{"formula": "O₉Os₂Ra₃", "sg": "R3̄m", "xc": "r2SCAN meta-GGA", "E above hull [meV per atom]": 0.0, "E_coh [eV/atom]": 5.35, "mass density [g/cm³]": 9.66, "spin-orbit-corrected formation energy per atom [eV/atom]": -2.056}
{"formula": "amorphous Te₇₈Ge₂₂", "xc": "r2SCAN+rVV10", "remark": "a learned potential made the glass", "ρ [g/cm³]": 5.43}
{"formula": "F-43m AlP(110) on I-42d CuInS2(110)", "xc": "r2SCAN+rVV10 with dielectric-dependent hybrid r2SCAN band edges", "valence band offset ΔE_v (positive if lower in CuInS₂) [eV]": -0.63}
{"formula": "C16H12", "sg": "P21/c", "xc": "r2SCAN+rVV10 shifted to the HSE06 gap", "n at 589 nm along the indicatrix axis 5° from the crystallographic c axis": 1.73, "index of refraction for b-polarized light (589 nm)": 1.82, "refractive index (589 nm, nearly ⊥ bc plane)": 2.54}
{"formula": "AsSe₂", "sg": "C2/m", "case": "p-type conduction", "xc": "HSE06 + spin-orbit coupling", "maximum PF/τ at 300 K [×10¹⁰ W/(m K² s)]": 12, "maximum PF/τ at 600 K [×10¹⁰ W/(m K² s)]": 30, "maximum PF/τ at 900 K [×10¹⁰ W/(m K² s)]": 55}
{"formula": "C₄Cr₂MoTa", "sg": "Pmm2", "case": "-1.5% [010] uniaxial strain", "xc": "r2SCAN meta-GGA", "cell length a [Å]": 2.872, "b lattice parameter [Å]": 5.365, "c lattice constant [Å]": 4.977, "mass density [g/cm³]": 9.287, "mean NN distance [Å]": 2.084, "smallest first-neighbour distance of tantalum [Å]": 2.209}
{"formula": "BiHgI", "sg": "C2/m", "xc": "r2SCAN+rVV10", "conduction-band effective mass [mₑ]": 0.12}
{"formula": "Na₂Pb₃S₄", "sg": "C2/m", "xc": "r2SCAN+rVV10", "density of states effective mass for electrons [mₑ]": 1.0, "effective density of states for electrons at T = 300 K [cm^-3]": 2.6e+19, "E_CB2 − E_CB1 [eV]": 0.71, "effective mass of holes [mₑ]": 0.92, "m_dh* [mₑ]": 2.2, "VB effective density of states at 300 K [cm^-3]": 8e+19}
{"formula": "InNi₂Pt₃", "sg": "P4/mmm", "xc": "DFT (PBEsol)", "remark": "without LO-TO splitting", "maximum zone-center phonon frequency (no LO-TO splitting) [cm-1]": 227}
{"formula": "Se₃W", "sg": "Cmcm", "xc": "HSE06 hybrid DFT", "density of states within about 0.4 eV of the Fermi energy [states/eV per atom]": 0.303}
{"formula": "HfMg₂Zr₉", "sg": "P4/mmm", "xc": "r2SCAN meta-GGA", "C11 [GPa]": 121, "C12 [GPa]": 71.0, "C13 [GPa]": 64.1, "C33 [GPa]": 122, "C44 [GPa]": 52.2, "C66 [GPa]": 60.1}
{"formula": "CeCuMgS₃", "sg": "P2₁/m", "xc": "HSE06 hybrid DFT", "calculated energy band gap [eV]": 1.60}
{"formula": "Hf₄RhZn₃", "sg": "P4/mmm", "xc": "r2SCAN meta-GGA", "real relative permittivity (n² − k²) at 633 nm": 0.30, "ε_2 at 633 nm": 25}
{"formula": "CaMgSe₂", "sg": "R3̄m", "case": "point defect Li_Ca", "xc": "r2SCAN with HSE06 band edges", "remark": "further charges may be stable", "no. of unpaired e⁻ (charge 0)": 1, "no. of unpaired e⁻ (charge -1)": 0.00}
{"formula": "La₂MgO₆Si", "sg": "R3̄", "xc": "evGW0@PBEsol", "calculated E_g^dir [eV]": 6.629}
{"formula": "KLaTi2O6", "sg": "Imm2", "xc": "GW (G0W0@PBEsol)", "calculated E_g^dir [eV]": 3.633}
{"formula": "LaO₆PaRa₂", "sg": "C2/m", "xc": "r2SCAN shifted to the HSE06 gap + spin-orbit coupling", "long-wavelength refractive index": 1.95, "ion-clamped dielectric constant": 3.80, "index of refraction at 589 nm": 1.98, "Δn (long-wavelength limit)": 0.015, "refractive-index anisotropy at 589 nm": 0.015, "Abbe coefficient": 44}
{"formula": "Cs₂Cu₃O₄", "sg": "R3̄m", "xc": "r2SCAN+U+rVV10", "bulk elastic modulus [GPa]": 46}
{"formula": "Cu3Ti-type Cu₃Sn", "xc": "r2SCAN meta-GGA", "CIELAB lightness L*": 79, "a* (CIELAB colour)": -3, "CIELAB yellow-blue coordinate b*": -6, "C*_ab": 7}
{"formula": "stannite-type Cu₂MgSe₄Sn", "xc": "r2SCAN meta-GGA", "average Cu vibrational frequency ω_av [cm-1]": 113, "average Mg vibrational frequency ω_av [cm-1]": 240, "average Sn vibrational frequency ω_av [cm-1]": 138, "average Se vibrational frequency ω_av [cm-1]": 149}
{"formula": "As₂GeLa₆Se₃", "sg": "C2/m", "xc": "r2SCAN+rVV10", "absolute value of the nuclear quadrupole coupling constant of arsenic [MHz]": 9.99, "highest As NQR frequency [MHz]": 5.09}
{"formula": "C₂Si₇Sn", "sg": "Cm", "xc": "HSE06 hybrid DFT", "remark": "doubtful: it includes the strain energy of another functional's geometry", "formation energy [eV/atom]": 0.27}
{"formula": "La₀.₅Bi₀.₅GaO₃/Na₀.₅Ag₀.₅Ta₀.₂₅Nb₀.₇₅O₃ heterostructure, pseudomorphic on SrTiO₃(001)", "xc": "a dielectric-dependent hybrid + spin-orbit coupling", "valence band offset ΔE_v (positive if lower in Na₀.₅Ag₀.₅Ta₀.₂₅Nb₀.₇₅O₃) [eV]": -0.183, "calculated band gap of La₀.₅Bi₀.₅GaO₃ [eV]": 4.110, "calculated band gap of Na₀.₅Ag₀.₅Ta₀.₂₅Nb₀.₇₅O₃ [eV]": 2.681}
{"formula": "Al₂Co₃Mo₃", "sg": "R32", "case": "point defect Pb_Al, substituted fraction x = 1/8", "xc": "r2SCAN meta-GGA", "cell length a [Å]": 7.004, "c lattice constant [Å]": 7.633, "doped-site bond distance d_avg, averaged over the 13 nearest neighbours [Å]": 2.854, "volume change per atom [%]": 2.105}
{"formula": "CGeSbSc₄", "sg": "Cmcm", "xc": "r2SCAN meta-GGA", "N(E_F) with SOC [per eV per atom]": 0.68}
{"formula": "Gd₂Mo₄O₁₅", "sg": "P1̄", "xc": "r2SCAN meta-GGA", "⟨q_Bader⟩(Gd) [e]": 2.30, "⟨q_Bader⟩(Mo) [e]": 2.79, "⟨q_Bader⟩(O) [e]": -1.05}
{"formula": "Pnma LaScO3(100) on P-6m2 WC(10-10)", "xc": "r2SCAN+rVV10", "remark": "this method missed its lab check", "out-of-plane optical permittivity ε_∞,⊥ of the film": 4.65}
{"formula": "lithium niobite (LiNbO₂)", "xc": "HSE06 hybrid DFT", "calculated E_g^dir [eV]": 2.53, "calculated energy gap including spin-orbit interaction [eV]": 2.45}
{"formula": "Er3GaS6", "sg": "Cmc21", "case": "at 600 K", "xc": "r2SCAN meta-GGA", "50% thermal conductivity accumulation frequency [cm-1]": 38, "90% thermal conductivity accumulation frequency [cm-1]": 91}
{"formula": "Hf₂Sc₃Zn₃", "sg": "Immm", "xc": "r2SCAN meta-GGA", "absorption cross section per unit volume of a small sphere in water from 400 to 700 nm [μm²/μm³]": 15, "absorption cross section per unit volume of a small sphere in water from 700 to 1350 nm [μm²/μm³]": 5.9}
{"formula": "Br₂EuNiO₂Sr", "sg": "I4mm", "xc": "r2SCAN+U", "volume per atom [Å³/atom]": 19.6}
{"formula": "As₃CsZn₄", "sg": "P4/mmm", "xc": "r2SCAN meta-GGA", "phonon band center [cm-1]": 121, "Debye temperature from the mean phonon frequency [K]": 232, "max. phononic bandgap width [cm-1]": 10, "ZPE [meV per atom]": 22.5, "c_V(298 K) [J/(g K)]": 0.311}